Calculated properties

formula	symmetry	method	remark	result
R-3m RbDyS2(11-20) on P4/nmm SnO(001)	-	r2SCAN+rVV10 with HSE06 band edges	4f levels left out	VBO (film relative to the substrate) -1.18 eV; CBO (film relative to the substrate) 1.72 eV
Bi-V	-	r2SCAN+rVV10	-	reflectance at 450 nm 72 %; reflectance at 550 nm 79 %; reflectance at 633 nm 82 %; reflectance at 650 nm 81 %
Sn₅In₆	C2/m, No. 12	DFT-r2SCAN	-	In 5s PDOS per atom integrated over occupied states 1.3; DOS-weighted average of E − E_F over occupied In 5s states -4.91 eV; In 5p PDOS per atom integrated over occupied states 1.8; DOS-weighted average of E − E_F over occupied In 5p states -3.61 eV; Sn 5s PDOS per atom integrated over occupied states 1.5; DOS-weighted average of E − E_F over occupied Sn 5s states -6.80 eV
PtCrMo₂N	P4/mmm, No. 123	DFT-HSE06	doubtful	net magnetic moment μ 0.14 μB/atom